With DFT (r2SCAN), we obtain for NbRu5Ga4 [P4/mmm] a plasma frequency of 4.99 eV, a root mean square (RMS) electron velocity on the Fermi surface of 4.84 ×10⁵ m/s, a ρλ of 12.3 ×10⁻¹⁶ Ω m², a lowest plasma frequency ωp of 2.73 eV, a plasma frequency along the direction where it is highest of 5.80 eV and an electrical resistivity times electron mean free path (ρ·λ) for transport along the best axis of 9.19 ×10⁻¹⁶ Ω m².
Calculations on Sc2W3Ge4 [P21/c] with DFT (r2SCAN) yield a plasma frequency of 1.98 eV, a root mean square (RMS) electron velocity on the Fermi surface of 2.74 ×10⁵ m/s, a ρλ of 37.9 ×10⁻¹⁶ Ω m², a lowest plasma frequency ωp of 1.70 eV, a plasma frequency along the direction where it is highest of 2.19 eV and an electrical resistivity times electron mean free path (ρ·λ) for transport along the best axis of 32.0 ×10⁻¹⁶ Ω m².
Calculations on Mn2Pd3Ag [P4/mmm] with DFT (r2SCAN) yield a plasma frequency of 4.26 eV, a root mean square (RMS) electron velocity on the Fermi surface of 6.58 ×10⁵ m/s, a ρλ of 18.9 ×10⁻¹⁶ Ω m², a lowest plasma frequency ωp of 3.06 eV, a plasma frequency along the direction where it is highest of 4.75 eV and an electrical resistivity times electron mean free path (ρ·λ) for transport along the best axis of 15.2 ×10⁻¹⁶ Ω m².
With DFT (r2SCAN), we obtain for Ca3Ag5F12 [P-62m] a plasma frequency of 0.30 eV, a root mean square (RMS) electron velocity on the Fermi surface of 0.60 ×10⁵ m/s, a ρλ of 348 ×10⁻¹⁶ Ω m², a lowest plasma frequency ωp of 0.23 eV, a plasma frequency along the direction where it is highest of 0.41 eV and an electrical resistivity times electron mean free path (ρ·λ) for transport along the best axis of 189 ×10⁻¹⁶ Ω m².
With DFT (r2SCAN), we obtain for Sc5Sn2Ge2 [Cmce] a plasma frequency of 2.44 eV, a root mean square (RMS) electron velocity on the Fermi surface of 3.77 ×10⁵ m/s, a ρλ of 32.3 ×10⁻¹⁶ Ω m², a lowest plasma frequency ωp of 1.74 eV, a plasma frequency along the direction where it is highest of 3.05 eV and an electrical resistivity times electron mean free path (ρ·λ) for transport along the best axis of 21.7 ×10⁻¹⁶ Ω m².
With DFT (r2SCAN), we obtain for Sr2AgZn6Al [C2/m] a plasma frequency of 3.68 eV, a root mean square (RMS) electron velocity on the Fermi surface of 4.90 ×10⁵ m/s, a ρλ of 19.8 ×10⁻¹⁶ Ω m², a lowest plasma frequency ωp of 2.62 eV, a plasma frequency along the direction where it is highest of 4.64 eV and an electrical resistivity times electron mean free path (ρ·λ) for transport along the best axis of 13.7 ×10⁻¹⁶ Ω m².
With DFT (r2SCAN), we obtain for K3Pd2O4 [Cmcm] a plasma frequency of 0.44 eV, a root mean square (RMS) electron velocity on the Fermi surface of 0.65 ×10⁵ m/s, a ρλ of 190 ×10⁻¹⁶ Ω m², a lowest plasma frequency ωp of 0.13 eV, a plasma frequency along the direction where it is highest of 0.67 eV and an electrical resistivity times electron mean free path (ρ·λ) for transport along the best axis of 96.7 ×10⁻¹⁶ Ω m².
Calculations on Mn2Co3Ga [Cmmm] with DFT (r2SCAN) yield a plasma frequency of 2.35 eV, a root mean square (RMS) electron velocity on the Fermi surface of 2.52 ×10⁵ m/s, a ρλ of 25.0 ×10⁻¹⁶ Ω m², a lowest plasma frequency ωp of 0.50 eV, a plasma frequency along the direction where it is highest of 2.92 eV and an electrical resistivity times electron mean free path (ρ·λ) for transport along the best axis of 17.0 ×10⁻¹⁶ Ω m².
Calculations on Pd8GaSn2 [Immm] with DFT (r2SCAN) yield a plasma frequency of 4.85 eV, a root mean square (RMS) electron velocity on the Fermi surface of 7.00 ×10⁵ m/s, a ρλ of 15.2 ×10⁻¹⁶ Ω m², a lowest plasma frequency ωp of 4.62 eV, a plasma frequency along the direction where it is highest of 5.21 eV and an electrical resistivity times electron mean free path (ρ·λ) for transport along the best axis of 13.2 ×10⁻¹⁶ Ω m².
With DFT (r2SCAN), we obtain for Ca2Pd2Pt4P [I4/mmm] a plasma frequency of 3.10 eV, a root mean square (RMS) electron velocity on the Fermi surface of 3.53 ×10⁵ m/s, a ρλ of 21.1 ×10⁻¹⁶ Ω m², a lowest plasma frequency ωp of 2.98 eV, a plasma frequency along the direction where it is highest of 3.16 eV and an electrical resistivity times electron mean free path (ρ·λ) for transport along the best axis of 20.0 ×10⁻¹⁶ Ω m².
With DFT (r2SCAN), we obtain for MgPt2Au [P4/mmm] a plasma frequency of 5.57 eV, a root mean square (RMS) electron velocity on the Fermi surface of 5.71 ×10⁵ m/s, a ρλ of 10.2 ×10⁻¹⁶ Ω m², a lowest plasma frequency ωp of 5.33 eV, a plasma frequency along the direction where it is highest of 5.69 eV and an electrical resistivity times electron mean free path (ρ·λ) for transport along the best axis of 10.0 ×10⁻¹⁶ Ω m².
Calculations on Mg8NiAu2 [C2/m] with DFT (r2SCAN) yield a plasma frequency of 5.90 eV, a root mean square (RMS) electron velocity on the Fermi surface of 8.47 ×10⁵ m/s, a ρλ of 12.6 ×10⁻¹⁶ Ω m², a lowest plasma frequency ωp of 5.11 eV, a plasma frequency along the direction where it is highest of 6.27 eV and an electrical resistivity times electron mean free path (ρ·λ) for transport along the best axis of 11.3 ×10⁻¹⁶ Ω m².
With DFT (r2SCAN), we obtain for Co9Se8 [Fm-3m] a plasma frequency of 1.50 eV, a root mean square (RMS) electron velocity on the Fermi surface of 1.67 ×10⁵ m/s, a ρλ of 39.9 ×10⁻¹⁶ Ω m² and a transport spin polarization Pt of 6 %.
Calculations on Ca3Rh8B6 [Fmmm] with DFT (r2SCAN) yield a plasma frequency of 3.32 eV, a root mean square (RMS) electron velocity on the Fermi surface of 4.60 ×10⁵ m/s, a ρλ of 21.7 ×10⁻¹⁶ Ω m², a lowest plasma frequency ωp of 3.19 eV, a plasma frequency along the direction where it is highest of 3.55 eV and an electrical resistivity times electron mean free path (ρ·λ) for transport along the best axis of 19.7 ×10⁻¹⁶ Ω m².
Calculations on Fe3Ni20B6 [Fm-3m] with DFT (r2SCAN) yield a plasma frequency of 2.73 eV, a root mean square (RMS) electron velocity on the Fermi surface of 2.29 ×10⁵ m/s, a ρλ of 17.4 ×10⁻¹⁶ Ω m² and a transport spin polarization Pt of 48 %.
With DFT (r2SCAN), we obtain for Hf2Pt9Bi [P4/mmm] a plasma frequency of 2.30 eV, a root mean square (RMS) electron velocity on the Fermi surface of 3.49 ×10⁵ m/s, a ρλ of 34.6 ×10⁻¹⁶ Ω m², a lowest plasma frequency ωp of 1.67 eV, a plasma frequency along the direction where it is highest of 2.55 eV and an electrical resistivity times electron mean free path (ρ·λ) for transport along the best axis of 27.9 ×10⁻¹⁶ Ω m².